{"formula": "(010)-oriented ZrTi3N2 surface", "sg": "No. 38", "case": "13.9-Å-thick slab", "xc": "MS1", "mean density of states in a window of roughly ±0.2 eV centred on EF [states/eV per atom]": 0.648}
{"formula": "BaSn", "sg": "No. 123", "xc": "DFT-r2SCAN", "remark": "doubtful", "mean density of states in a window of roughly ±0.2 eV centred on EF [states/eV per atom]": 0.446, "mean Fermi velocity ⟨vF⟩ [10⁵ m/s]": 8.296, "total energy with respect to the P63/mmc structure [meV/atom]": -47.32}
{"formula": "(11-20)-oriented ZrTa2WC4 surface", "sg": "No. 160", "case": "7.9-Å-thick slab", "xc": "DFT-PBEsol", "mean density of states in a window of roughly ±0.2 eV centred on EF [states/eV per atom]": 0.465}
{"formula": "InCuO", "sg": "Cmme", "case": "at 7.5 GPa", "xc": "DFT-PBEsol", "mean density of states in a window of roughly ±0.2 eV centred on EF [states/eV per atom]": 0.146}
{"formula": "HfWS4", "sg": "No. 12", "case": "at the lattice parameters of HfTiS4", "xc": "r2SCAN+D3(BJ)", "mean density of states in a window of roughly ±0.2 eV centred on EF [states/eV per atom]": 0.600}
{"formula": "HfZr2Ag", "sg": "No. 123", "xc": "DFT-r2SCAN", "mean density of states in a window of roughly ±0.2 eV centred on EF [states/eV per atom]": 0.788, "mean Fermi velocity ⟨vF⟩ [10⁵ m/s]": 2.895, "direction-averaged Drude plasma frequency [eV]": 3.133, "basal-plane Drude plasma energy ħω_p [eV]": 3.394, "orientationally averaged ρλ figure of merit [10⁻¹⁶ Ω m²]": 20.09, "ρλ figure of merit for basal-plane transport [10⁻¹⁶ Ω m²]": 17.13}
{"formula": "CaCu3", "sg": "No. 166", "xc": "DFT (LDA)", "mean density of states in a window of roughly ±0.2 eV centred on EF [states/eV per atom]": 0.400, "mean Fermi velocity ⟨vF⟩ [10⁵ m/s]": 7.220}
{"formula": "CuInSn", "sg": "P42/mmc", "xc": "DFT-HSE06", "mean density of states in a window of roughly ±0.2 eV centred on EF [states/eV per atom]": 0.374}
{"formula": "beta-Hf", "xc": "DFT-HSE06", "mean density of states in a window of roughly ±0.2 eV centred on EF [states/eV per atom]": 1.692, "mean Fermi velocity ⟨vF⟩ [10⁵ m/s]": 4.303}
{"formula": "MnAu5", "sg": "No. 189", "xc": "DFT-HSE06", "mean density of states in a window of roughly ±0.2 eV centred on EF [states/eV per atom]": 0.263, "spin polarisation near the Fermi level [%]": -12.07, "maximum local spin moment [Bohr magnetons]": 4.616}
{"formula": "La3P2Se", "sg": "No. 71", "xc": "DFT-HSE06", "mean density of states in a window of roughly ±0.2 eV centred on EF [states/eV per atom]": 0.245, "G_Hill [GPa]": 47.61, "Hill Young's modulus EH [GPa]": 118.5, "polycrystalline Poisson's ratio ν (Hill average)": 0.244, "polycrystalline longitudinal sound velocity [km/s]": 5.025, "vt (polycrystal) [km/s]": 2.923}
{"formula": "Mn3Co5Ni2", "sg": "No. 123", "xc": "DFT-r2SCAN", "remark": "not the ground state", "mean density of states in a window of roughly ±0.2 eV centred on EF [states/eV per atom]": 0.730, "spin polarisation near the Fermi level [%]": -31.25, "maximum local spin moment [Bohr magnetons]": 3.451}
{"formula": "BiTe", "sg": "No. 225", "case": "+1.5% biaxial strain parallel to (001)", "xc": "DFT-PBEsol", "mean density of states in a window of roughly ±0.2 eV centred on EF [states/eV per atom]": 0.784, "mean Fermi velocity ⟨vF⟩ [10⁵ m/s]": 11.62, "strain energy per atom [meV/atom]": 5.974, "avg. in-plane stress (+ = tension) [GPa]": 1.920}
{"formula": "(101)-oriented Ag7Cu3 surface", "sg": "No. 123", "case": "8.4-Å-thick slab", "xc": "DFT-PBEsol", "mean density of states in a window of roughly ±0.2 eV centred on EF [states/eV per atom]": 0.344}
{"formula": "gamma′-TiCo3", "case": "-2.4% biaxial strain parallel to (110)", "xc": "WC", "remark": "doubtful: the cells may be in different spin or electronic states, so their differences needn't come from the stated change", "mean density of states in a window of roughly ±0.2 eV centred on EF [states/eV per atom]": 1.360, "mean Fermi velocity ⟨vF⟩ [10⁵ m/s]": 2.391, "spin polarisation near the Fermi level [%]": -23.23}
{"formula": "Mo2Ru4IrAl", "sg": "R-3m", "xc": "r2SCAN+SOC", "mean density of states in a window of roughly ±0.2 eV centred on EF [states/eV per atom]": 0.256}
{"formula": "TaFeIrAl", "sg": "F-43m", "xc": "DFT-r2SCAN", "mean density of states in a window of roughly ±0.2 eV centred on EF [states/eV per atom]": 0.314, "mean Fermi velocity ⟨vF⟩ [10⁵ m/s]": 3.874, "spin polarisation near the Fermi level [%]": 93.49, "maximum local spin moment [Bohr magnetons]": 1.352}
{"formula": "TaF2Cl2", "sg": "No. 13", "case": "4.5 GPa", "xc": "vdW-DF2", "mean density of states in a window of roughly ±0.2 eV centred on EF [states/eV per atom]": 0.713}
{"formula": "CaRhCoP2", "sg": "No. 119", "case": "+1.5% biaxial strain parallel to (100)", "xc": "N12", "mean density of states in a window of roughly ±0.2 eV centred on EF [states/eV per atom]": 0.637, "spin polarisation near the Fermi level [%]": 16.18, "maximum local spin moment [Bohr magnetons]": 0.504}
{"formula": "Au5InSb", "sg": "P4/mmm", "case": "on the lattice of Pd5InSb", "xc": "WC", "mean density of states in a window of roughly ±0.2 eV centred on EF [states/eV per atom]": 0.277}
{"formula": "Cu6Ge", "sg": "R-3m", "case": "at 6 GPa", "xc": "DFT-PBEsol", "mean density of states in a window of roughly ±0.2 eV centred on EF [states/eV per atom]": 0.282}
{"formula": "WV2CrN4", "sg": "No. 65", "xc": "DFT-r2SCAN", "mean density of states in a window of roughly ±0.2 eV centred on EF [states/eV per atom]": 0.451, "spin polarisation near the Fermi level [%]": 29.13, "maximum local spin moment [Bohr magnetons]": 2.858}
{"formula": "W", "sg": "No. 223", "case": "uniaxial strain ε = -0.5% along [110]", "xc": "DFT-HSE06", "mean density of states in a window of roughly ±0.2 eV centred on EF [states/eV per atom]": 0.262, "strain energy per atom [meV/atom]": 0.414, "σ_uniaxial (tensile > 0) [GPa]": -1.669}
{"formula": "CoBiS", "sg": "Pmn21", "case": "+0.75% biaxial strain in the (010) plane", "xc": "DFT-PBEsol", "mean density of states in a window of roughly ±0.2 eV centred on EF [states/eV per atom]": 0.455, "strain energy per atom [meV/atom]": 1.132, "avg. in-plane stress (+ = tension) [GPa]": 1.389}
{"formula": "Fe5Ge", "sg": "No. 65", "xc": "SCAN+rVV10", "mean density of states in a window of roughly ±0.2 eV centred on EF [states/eV per atom]": 0.569, "spin polarisation near the Fermi level [%]": -40.21, "maximum local spin moment [Bohr magnetons]": 2.687}
{"formula": "Ba4As", "sg": "No. 221", "xc": "DFT-HSE06", "mean density of states in a window of roughly ±0.2 eV centred on EF [states/eV per atom]": 0.973, "G_Hill [GPa]": 10.05, "Hill Young's modulus EH [GPa]": 25.13, "C11 [GPa]": 35.83, "C12 [GPa]": 7.19, "C44 [GPa]": 7.91}
{"formula": "PdPtGe", "sg": "No. 186", "xc": "AM05", "mean density of states in a window of roughly ±0.2 eV centred on EF [states/eV per atom]": 0.348}
{"formula": "(110)-oriented SrMg4 surface", "sg": "No. 87", "case": "10.2-Å-thick slab", "xc": "DFT-HSE06", "mean density of states in a window of roughly ±0.2 eV centred on EF [states/eV per atom]": 0.641}
{"formula": "rutile VO2", "xc": "BEEF-vdW", "mean density of states in a window of roughly ±0.2 eV centred on EF [states/eV per atom]": 0.538, "spin polarisation near the Fermi level [%]": 99.54, "maximum local spin moment [Bohr magnetons]": 1.074, "ΔE vs. fluorite phase [meV/atom]": -332.5}
{"formula": "Ti2InN", "sg": "No. 160", "xc": "DFT (LDA)", "mean density of states in a window of roughly ±0.2 eV centred on EF [states/eV per atom]": 0.571, "mean Fermi velocity ⟨vF⟩ [10⁵ m/s]": 2.663}
{"formula": "RuPdNi2Ge2", "sg": "No. 99", "xc": "DFT-HSE06", "mean density of states in a window of roughly ±0.2 eV centred on EF [states/eV per atom]": 0.286}
{"formula": "La3RuSn", "sg": "No. 221", "case": "2 GPa", "xc": "vdW-DF-cx", "mean density of states in a window of roughly ±0.2 eV centred on EF [states/eV per atom]": 0.569}